DFT (r2SCAN) predicts that V$_{2}$Pt$_{2}$S$_{6}$TeSe (P1) has a magnetic moment of 0.17 μB/atom.
hybrid DFT (HSE06) predicts that a (100)-oriented slab of MnNi$_{4}$Ge (thickness ≈ 11 Å, indices referred to the ordered cell, Fe substituted for the outermost Ni) has a magnetic moment of 1.55 μB/atom.